Simulation summary

Task: estimate the r2SCAN meta-GGA result for L12 Ni<sub>3</sub>Cr.
Answer: unit cell volume (Z = 1) 43.91 Å³

Task: estimate the r2SCAN+D4 result for C<sub>2</sub>HgN<sub>2</sub>O<sub>2</sub> (C2/m, No. 12).
Answer: volume of the conventional unit cell 205.7 Å³ and number of formula units Z 2

Task: estimate the DFT (PBEsol) result for MoTlLiF<sub>6</sub> (P312, No. 149).
Answer: cell volume (9 atoms) 148.6 Å³

Task: estimate the SevenNet-l3i5 (machine-learned potential) result for Ag<sub>2</sub>Au<sub>5</sub>Hf (Fmmm, No. 69).
Answer: conventional cell volume 587.4 Å³ and number of formula units Z 4

Q: What does rev-vdW-DF2 give for Zn<sub>2</sub>SeTe (C2/m, No. 12)?
A: The unit cell volume (16 atoms) is 382.5 Å³ and the volume per atom is 23.91 Å³.

Task: estimate the PET-MAD-S 1.6 (machine-learned potential) result for ZrHfCa<sub>2</sub>Te<sub>6</sub> (P2<sub>1</sub>/c, No. 14).
Answer: unit-cell volume 622.9 Å³ and number of formula units Z 2

Task: estimate the DFT (PBEsol) result for Zn<sub>2</sub>CuCdSe<sub>4</sub> (I-42m, No. 121).
Answer: unit cell volume (16 atoms) 367.5 Å³ and volume per atom 22.97 Å³

Task: estimate the r2SCAN meta-GGA result for V<sub>4</sub>RbO<sub>10</sub> (P2<sub>1</sub>/m, No. 11).
Answer: volume of the conventional unit cell (Z = 2) 502.2 Å³ and volume per atom 16.74 Å³

Q: What does MACE-MPA-0 (machine-learned potential) give for MnBaKCsBr<sub>6</sub> (P3m1, No. 156)?
A: The conventional cell volume (10 atoms) is 427.0 Å³.

Q: What does DFT (PBEsol) give for Mg<sub>4</sub>SeTe<sub>3</sub> (P-4m2, No. 115)?
A: The volume of the conventional unit cell is 251.4 Å³ and the number of formula units Z is 1.

Q: What does optB86b-vdW give for AsNO (Cc, No. 9)?
A: The unit cell volume (Z = 4) is 179.6 Å³.

Task: estimate the r2SCAN meta-GGA result for platinum(II) sulfate (P4<sub>2</sub>/m, No. 84).
Answer: cell volume 164.9 Å³ and number of atoms in the cell 12